compound  space group  case  method  remark  result
trigonal ordered Sc$_{1.5}$Ga$_{0.5}$YN$_3$  P3m1  in the unit cell of Sc$_3$In$_2$GaN$_6$  PBEsol  -  min. optical phonon freq. at Γ (imag. as negative) 56.84 cm^-1; orientationally averaged electronic relative permittivity ε$_r$,∞ 6.726; n$_∞$ (orientational average) 2.594; refractive index difference n$_e$ − n$_o$ 0.001
CuB2S4O16  P-1  -  r²SCAN  -  effective valence band density of states (300 K) 6.6e+20 cm^-3; energy separation to the next valence band of the same spin 0.46 eV; energy offset to the valence-band maximum of the other spin channel 0.43 eV
α-CaSiO$_3$  C2/c  O vacancy, 8f lattice site located at 0.15, 0.15, 0.19  HSE06  further charges may be stable  transition level ε(+1/0) measured from the VBM 3.04 eV; transition level ε(+1/0) measured down from the CBM 3.50 eV
trigonal LiAcIr$_2$Ga$_2$  P$\bar{3}$m1  -  r²SCAN  -  real permittivity ε′ at 633 nm -9.4; imaginary part of the relative permittivity at 633 nm 24
PtBi2  C2/m  -  SevenNet-l3i5 (machine-learned potential)  -  enthalpy of formation -0.2 eV per atom
amorphous La$_{18.18}$Si$_{18.18}$O$_{63.64}$  -  Si-site Re, arithmetic mean over sites  HSE06  this method failed its lab check; a learned potential made the glass  transition level ε(+3/+2) measured from the VBM 1.56 eV; transition level ε(+3/+2) measured down from the CBM 4.28 eV; transition level ε(+2/+1) measured from the VBM 2.54 eV; transition level ε(+2/+1) measured down from the CBM 3.29 eV; transition level ε(+1/0) measured from the VBM 3.15 eV; transition level ε(+1/0) measured down from the CBM 2.69 eV
Ba2YTaS6  R-3m  -  r2SCAN+rVV10  -  m$_e$* in the ab plane 0.45 m_0; m$_e$*[001] 0.34 m_0
Mn4Fe2GeSi  P-4m2  -  r²SCAN  -  d(log moment)/d(log volume) 1.28; inverse volume compressibility 113 GPa
orthorhombic CaCl$_2$(010)/tetragonal BaHI(001) stack  -  -  r2SCAN+rVV10 with HSE06 band edges  -  VBM of CaCl$_2$ relative to BaHI -2.47 eV; CBM of CaCl$_2$ relative to BaHI 1.09 eV
inverse perovskite Ba$_3$SiO  -  Ba-site La  the study of a defect (r2SCAN+rVV10, against HSE06's band edges)  -  defect formation energy for a midgap Fermi level, minimized over the allowed atomic chemical potentials 0.30 eV
tetragonal Cs$_3$MnF$_7$  P4/mbm  -  r2SCAN+U  -  maximum phonon frequency 661 cm^-1; frequency of the highest longitudinal optical (LO) mode at the Γ point 654 cm^-1; ⟨ω$_{ph}$⟩ 225 cm^-1; Θ$_D$ from the first moment of the phonon DOS 431 K; largest gap in the vibrational density of states (VDOS) 159 cm^-1; zero-point vibrational energy 41.8 meV per atom
cubic ZrCoBi(110)/cubic CdS(110) stack  -  -  r2SCAN+rVV10 with HSE06 band edges  -  VBM of ZrCoBi relative to CdS 1.87 eV; CBM of ZrCoBi relative to CdS 1.05 eV
orthorhombic TlAgPuS$_3$  Cmcm  -  HSE06  -  theoretical smallest direct gap 1.24 eV
monoclinic Ca$_2$AcSbO$_6$  Pc  -  r2SCAN+SOC  -  spin splitting of the valence band 31 meV; spin splitting of the conduction band 0.00 meV
K3Tm(PO4)2  P21/m  -  r²SCAN  -  electron effective mass in a direction tilted 11 degrees from the perpendicular to the ab plane 0.56 m_0; m$_e$* perpendicular to that axis 0.53 m_0
tetragonal Ba$_3$Cu$_2$Sc$_2$O$_5$S$_2$  I4/mmm  electron transport  HSE06+SOC  -  (PF/τ)_max (300 K, abs(S) ≥ 100 μV/K) 3.2 ×10¹⁰ W/(m K² s); (PF/τ)_max (600 K, abs(S) ≥ 100 μV/K) 7.2 ×10¹⁰ W/(m K² s)
orthorhombic AgAuSn$_2$Se$_4$  Fmm2  -  r2SCAN+rVV10  -  C$_{abs}$/V of a small sphere in water (400–700 nm) 12 μm²/μm³; C$_{abs}$/V of a small sphere in water (700–1350 nm) 5.0 μm²/μm³
Ca2LiPt4Ge3  P-4m2  -  r²SCAN  doubtful: two programs disagree under PBEsol  lattice constant c 10.50 Å
monoclinic PdSnTe$_4$  C2/m  -  rev-vdW-DF2  -  min. optical phonon freq. at Γ (imag. as negative) 50.47 cm^-1
vacancy-ordered double perovskite Rb$_2$SnBr$_6$  -  based on the r²SCAN-rVV10 crystal structure  QSGW with the vertex  -  theoretical smallest direct gap 3.78 eV
tetragonal Sc$_6$InBi  P4/mmm  -  r²SCAN  -  μ_In -0.06 Bohr magnetons; μ_Bi -0.05 Bohr magnetons
tetragonal La$_2$Co$_3$RuP$_4$  P$\bar{4}$m2  -  r²SCAN  -  enthalpy of formation -1.0 eV per atom
monoclinic ordered MgIn$_{0.5}$Ga$_{1.5}$  C2/c  -  r²SCAN  -  L* 95; color coordinate a* 0.00; b* (CIELAB color) 0.00; CIELAB chroma C* 0.00
AsTe2  P-3m1  -  r2SCAN+rVV10  -  ħω_p (intraband, unscreened) 9.32 eV; minimum unscreened plasma energy over polarizations 8.91 eV; lowest-energy plasmon 5.99 eV; plasmonic quality factor −ε$_1$/ε$_2$ at 633 nm 2.6; fraction of incident sunlight absorbed by an opaque specimen 11 %; daylight transmittance of a 10 nm film 19 %
SrHfSiO5  C2/c  holes  r2SCAN+SOC  -  maximum S²σ/τ at 300 K 30 ×10¹⁰ W/(m K² s); maximum S²σ/τ at 600 K 37 ×10¹⁰ W/(m K² s); maximum S²σ/τ at 900 K 38 ×10¹⁰ W/(m K² s)
Pt2GaSi2  P63/mmc  -  r²SCAN  -  D(E$_F$) with spin-orbit interaction 0.28 per eV per atom
monoclinic LiScSi$_2$O$_6$  C2/c  -  r²SCAN  -  stiffness coefficient c$_{11}$ 149 GPa; stiffness coefficient c$_{12}$ 86.7 GPa; stiffness coefficient c$_{13}$ 55.2 GPa; stiffness coefficient c$_{22}$ 169 GPa; stiffness coefficient c$_{23}$ 77.0 GPa; stiffness coefficient c$_{33}$ 288 GPa
delta-CaTeO$_3$  -  -  r2SCAN+rVV10 shifted to the HSE06 gap  -  n(0) 1.86; ε$_∞$ 3.46; refractive index n (λ = 589 nm) 1.90; long-wavelength birefringence 0.079; optical anisotropy Δn (589 nm) 0.085; Abbe number 32
orthorhombic Ba$_2$InGaO$_5$  Ima2  Ga-site Zn, 1 of 4 replaced  HSE06  doubtful: the k-mesh, or the interpolation on it, may be too coarse  theoretical largest spacing between adjacent energy levels near the Fermi level 3.076 eV
trigonal BaGeAs$_2$O$_6$  P$\bar{3}$m1  -  HSE06  -  cell volume per atom 17 A^3/atom
amorphous Zr$_{33.33}$O$_{66.67}$  -  interstitial Na, arithmetic mean over sites  HSE06  this method failed its lab check; a learned potential made the glass; the carrier often lies away from the defect  transition level ε(+1/0) measured from the VBM 4.58 eV; transition level ε(+1/0) measured down from the CBM 0.63 eV
Ba3Ca4Sn4  Immm  -  r2SCAN shifted to the HSE06 gap  -  theoretical onset energy in excess of the band gap E$_g$ 0.23 eV; absorption threshold for vertical transitions at α = 10 μm⁻¹ 1.39 eV; direct optical absorption coefficient α at λ = 589 nm 56 per μm; ideal PCE at 0.5 μm absorber thickness (direct transitions only) 7.4 %